Computed values

## tetragonal Fe₂Ni₂PdPt(110) slab (P4/mmm), 7.4-Å-thick slab
HSE06 results
calculated band gap: 0.00 eV

## triclinic C₁₆H₂₀Br₆N₆O₂Re (P1̄)
HSE06 results
calculated band gap: 2.94 eV

## cubic Cl₈GaTl₅ (F4̄3m)
HSE06 results
calculated band gap: 4.24 eV

## orthorhombic Ba₂Pd₂Sn (Fdd2)
HSE06 results
calculated band gap: 0.00 eV

## rhombohedral Cl₃Cs (R3̄m)
LDA results
calculated band gap: 2.59 eV

## A15 V3Pd (Pm-3n), +2.4% shear strain between [110] and [001]
PBEsol results
calculated band gap: 0.00 eV
measured: unstrained V3Pd (A15, Pm-3n): band gap = 0 eV (a metal, no gap)

## monoclinic AsO₆SbU (C2/m), superlattice with 2/2 periodicity
HSE06+D3(BJ) results
calculated band gap: 2.50 eV

## GaP (R-3m), (0001) surface, 6.4 Å film
HSE06 results
calculated band gap: 2.65 eV
measured: bulk GaP (phase not stated): band gap = 2.24 eV (indirect, fundamental absorption edge)

## tetragonal Cs₂GeMgSe₂Te₂ (P4̄2₁m)
HSEsol results
calculated band gap: 2.15 eV

## avogadrite (KBF4) (Pnma)
GW (G0W0 from r2SCAN) results
calculated band gap: 13.78 eV

## cubic SiCl₄ (silicon tetrachloride) (I4̄3m)
PBE0-1/3 results
calculated band gap: 8.70 eV

## monoclinic MoN₃Y (P2₁/m)
GW (G0W0 from r2SCAN) results
calculated band gap: 2.27 eV

## tetragonal Br₄CsGeRb (I4mm), -2% (110) biaxial strain
HSE06 results
calculated band gap: 1.62 eV

## Sr4Pd5PtP6 (Immm)
HSE06 results
calculated band gap: 0.00 eV

## ZnSn2TeO8 (C2/m)
SCAN results
calculated band gap: 1.56 eV

## LiSr3AuO6 (R-3c)
r2SCAN results
calculated band gap: 2.53 eV

## tetragonal BIn₃P₄ (P4̄m2)
HSE06 results
calculated band gap: 1.01 eV

## rhombohedral Mg₄Te₅Zn (R3m)
HSE06 results
calculated band gap: 2.56 eV

## monoclinic Ir₂NbSn₂V (Pm)
HSE06 results
calculated band gap: 1.16 eV

## Li3CrF6 (C2/c)
r2SCAN+U results
calculated band gap: 4.07 eV

## B-type scandium oxide
r2SCAN results
calculated band gap: 4.05 eV
measured: Sc2O3 (cubic, Ia-3): band gap = 6.0 eV

## tetragonal F₄Mn₃O₂ (P4₂/mnm)
HSE06 results
calculated band gap: 3.13 eV

## trigonal Ba₃O₉Ru₂Y (P3̄m1)
HSE06 results
calculated band gap: 0.00 eV

## AgNbS2 (P21/m), no spin
r2SCAN+rVV10 results
calculated band gap: 0.00 eV